Computed values

According to r2SCAN + spin-orbit coupling, BaSrAg2S2F2 (P4mm) has an intrinsic σ/τ along the a axis at 900 K of 0.00017 ×10¹⁸ per Ω m s and an intrinsic σ/τ along c at 900 K of 7.9e-05 ×10¹⁸ per Ω m s.
At the HSE06 + spin-orbit coupling level, rhombohedral Y$_{3}$Ag$_{3}$TiS$_{8}$ (R-3m) shows an intrinsic σ/τ along the a axis at 900 K of 0.00070 ×10¹⁸ per Ω m s and an intrinsic σ/τ along c at 900 K of 0.00073 ×10¹⁸ per Ω m s.
At the r2SCAN + spin-orbit coupling level, orthorhombic sodium monouranate (Pbam) shows a σ/τ (undoped, 900 K) of 9.6e-05 ×10¹⁸ per Ω m s.
At the HSE06 + spin-orbit coupling level, tetragonal Ba$_{5}$Bi$_{2}$O$_{2}$ (P4/mmm) shows a σ/τ (undoped, 300 K) of 0.031 ×10¹⁸ per Ω m s, a σ/τ (undoped, 600 K) of 0.39 ×10¹⁸ per Ω m s and a σ/τ (undoped, 900 K) of 1.2 ×10¹⁸ per Ω m s.
According to r2SCAN + spin-orbit coupling, rock-salt scandium antimonide (Fm-3m) (remark: The undoped crystal's own electrons and holes change the coefficient by 10 μV/K or more up to 10²¹ per cm³ at 300 K, up to 10²¹ at 600 K and up to 10²¹ at 900 K, and the second set's often at heavier doping and lower temperature too. Those values, of which some even have their sign reversed, hang on the overlap, and on giving electrons and holes the same relaxation time. r2SCAN can close a real gap. HSE06 gives these bands no gap) has a σ/τ (undoped, 300 K) of 140 ×10¹⁸ per Ω m s, a σ/τ (undoped, 600 K) of 140 ×10¹⁸ per Ω m s and a σ/τ (undoped, 900 K) of 150 ×10¹⁸ per Ω m s.
According to HSE06 + spin-orbit coupling, Ca2ZnN2 (I4/mmm) has an intrinsic σ/τ along the a axis at 900 K of 0.00098 ×10¹⁸ per Ω m s and an intrinsic σ/τ along c at 900 K of 7.9e-05 ×10¹⁸ per Ω m s.
According to r2SCAN + spin-orbit coupling, tetragonal Ba$_{3}$BN$_{3}$ (P4/mmm) (remark: The undoped crystal's own electrons and holes change the coefficient by 10 μV/K or more up to 10¹⁸ per cm³ at 600 K and up to 10¹⁹ at 900 K, and the second set's often at heavier doping and lower temperature too. Those values hang on the gap, and on giving electrons and holes the same relaxation time. r2SCAN usually makes a gap too narrow. HSE06 gives these bands a gap of 1.31 eV) has an intrinsic σ/τ along the a axis at 600 K of 0.0063 ×10¹⁸ per Ω m s, an intrinsic σ/τ along the a axis at 900 K of 0.14 ×10¹⁸ per Ω m s, an intrinsic σ/τ along c at 600 K of 0.0011 ×10¹⁸ per Ω m s and an intrinsic σ/τ along c at 900 K of 0.032 ×10¹⁸ per Ω m s.
At the HSE06 + spin-orbit coupling level, CaSb2Te4 (R-3m) shows a σ/τ (undoped, 300 K) of 2.7e-05 ×10¹⁸ per Ω m s, a σ/τ (undoped, 600 K) of 0.014 ×10¹⁸ per Ω m s and a σ/τ (undoped, 900 K) of 0.14 ×10¹⁸ per Ω m s.
At the r2SCAN + spin-orbit coupling level, Ba2Sr2P2O (I4/mmm) (remark: The undoped crystal's own electrons and holes change the coefficient by 10 μV/K or more up to 10¹⁸ per cm³ at 900 K, and the second set's often at heavier doping and lower temperature too. Those values hang on the gap, and on giving electrons and holes the same relaxation time. r2SCAN usually makes a gap too narrow. HSE06 gives these bands a gap of 1.19 eV) shows a σ/τ (undoped, 600 K) of 0.00081 ×10¹⁸ per Ω m s and a σ/τ (undoped, 900 K) of 0.027 ×10¹⁸ per Ω m s.
At the HSE06 + spin-orbit coupling level, tetragonal NiRhAs (P4/nmm) shows a σ/τ (undoped, 300 K) of 260 ×10¹⁸ per Ω m s, a σ/τ (undoped, 600 K) of 260 ×10¹⁸ per Ω m s and a σ/τ (undoped, 900 K) of 260 ×10¹⁸ per Ω m s.
According to r2SCAN + spin-orbit coupling, rhombohedral Ca$_{2}$Pd$_{3}$O$_{8}$ (R-3m) (remark: The undoped crystal's own electrons and holes change the coefficient by 10 μV/K or more up to 10¹⁹ per cm³ at 900 K, and the second set's often at heavier doping and lower temperature too. Those values, of which some even have their sign reversed, hang on the gap, and on giving electrons and holes the same relaxation time. r2SCAN usually makes a gap too narrow. HSE06 gives these bands a gap of 2.78 eV; The holes are so heavy that they may hop rather than move in bands, which the calculation assumes) has an intrinsic σ/τ along the a axis at 600 K of 0.00012 ×10¹⁸ per Ω m s, an intrinsic σ/τ along the a axis at 900 K of 0.0097 ×10¹⁸ per Ω m s, an intrinsic σ/τ along c at 600 K of 0.00017 ×10¹⁸ per Ω m s and an intrinsic σ/τ along c at 900 K of 0.013 ×10¹⁸ per Ω m s.
At the r2SCAN + spin-orbit coupling level, monoclinic Au$_{2}$B$_{2}$SeS$_{3}$ (C2) shows an intrinsic conductivity normalised by the scattering time τ along the axis of highest σ at 900 K of 0.00031 ×10¹⁸ per Ω m s, an electrical conductivity divided by relaxation time (undoped, second-best conducting axis, 900 K) of 0.00027 ×10¹⁸ per Ω m s and an intrinsic conductivity per relaxation time σ/τ at 900 K along the least conductive axis of 0.00026 ×10¹⁸ per Ω m s.
At the r2SCAN + spin-orbit coupling level, tetragonal silver periodate (I4$_{1}$/a) (remark: The undoped crystal's own electrons and holes change the coefficient by 10 μV/K or more up to 10¹⁸ per cm³ at 300 K, up to 10²⁰ at 600 K and up to 10²¹ at 900 K, and the second set's often at heavier doping and lower temperature too. Those values, of which some even have their sign reversed, hang on the gap, and on giving electrons and holes the same relaxation time. r2SCAN usually makes a gap too narrow. HSE06 gives these bands a gap of 1.62 eV; The holes are so heavy that they may hop rather than move in bands, which the calculation assumes) shows an intrinsic σ/τ along the a axis at room temperature of 0.0024 ×10¹⁸ per Ω m s, an intrinsic σ/τ along the a axis at 600 K of 0.32 ×10¹⁸ per Ω m s, an intrinsic σ/τ along the a axis at 900 K of 1.8 ×10¹⁸ per Ω m s, an intrinsic σ/τ along c at room temperature of 0.0021 ×10¹⁸ per Ω m s, an intrinsic σ/τ along c at 600 K of 0.28 ×10¹⁸ per Ω m s and an intrinsic σ/τ along c at 900 K of 1.6 ×10¹⁸ per Ω m s.
At the HSE06 + spin-orbit coupling level, monoclinic SrTeSe$_{2}$ (Pm) shows an intrinsic conductivity normalised by the scattering time τ along the axis of highest σ at 600 K of 0.0026 ×10¹⁸ per Ω m s, an intrinsic conductivity normalised by the scattering time τ along the axis of highest σ at 900 K of 0.070 ×10¹⁸ per Ω m s, an electrical conductivity divided by relaxation time (undoped, second-best conducting axis, 600 K) of 0.0020 ×10¹⁸ per Ω m s, an electrical conductivity divided by relaxation time (undoped, second-best conducting axis, 900 K) of 0.048 ×10¹⁸ per Ω m s, an intrinsic conductivity per relaxation time σ/τ at 600 K along the least conductive axis of 0.00056 ×10¹⁸ per Ω m s and an intrinsic conductivity per relaxation time σ/τ at 900 K along the least conductive axis of 0.013 ×10¹⁸ per Ω m s.
According to HSE06 + spin-orbit coupling, tetragonal Hf$_{2}$ZrPd$_{4}$Sb$_{4}$ (I-42m) has a σ/τ (undoped, 600 K) of 0.00087 ×10¹⁸ per Ω m s and a σ/τ (undoped, 900 K) of 0.041 ×10¹⁸ per Ω m s.
According to r2SCAN + spin-orbit coupling, anti-K2NiF4-type Ba$_{4}$Sb$_{2}$O (remark: The undoped crystal's own electrons and holes change the coefficient by 10 μV/K or more up to 10¹⁸ per cm³ at 900 K, and the second set's often at heavier doping and lower temperature too. Those values hang on the gap, and on giving electrons and holes the same relaxation time. r2SCAN usually makes a gap too narrow. HSE06 gives these bands a gap of 0.95 eV) has an intrinsic σ/τ along the a axis at 600 K of 0.0029 ×10¹⁸ per Ω m s, an intrinsic σ/τ along the a axis at 900 K of 0.059 ×10¹⁸ per Ω m s, an intrinsic σ/τ along c at 600 K of 0.00046 ×10¹⁸ per Ω m s and an intrinsic σ/τ along c at 900 K of 0.010 ×10¹⁸ per Ω m s.